First-principles data

compound, symmetry, method, remark, result
In6Ga2Te6SeS, P1, PET-MAD-S 1.6 (machine-learned potential), -, unit cell volume 442.0 Å³; number of formula units Z 1
Y2Ru2Zn, Immm, MACE-MPA-0 (machine-learned potential), -, unit cell volume 203.1 Å³; number of atoms in the cell 10
VMo2S4, C2/m, r²SCAN, not the ground state, unit cell volume (14 atoms) 230.6 Å³; volume per atom 16.47 Å³
orthorhombic BaSi2, Pnma, PET-OMat-S (machine-learned potential), -, unit cell volume (24 atoms) 713.9 Å³; volume per atom 29.74 Å³